Simulation summary

According to LDA, wilkmanite (Ni₃Se₄) has a volume of the conventional unit cell (Z = 2) of 217.7 Å³.
According to HSE06, Pb₂MgS₂Se [Immm] has a volume of the conventional unit cell of 292.9 Å³ and a number of formula units Z of 2.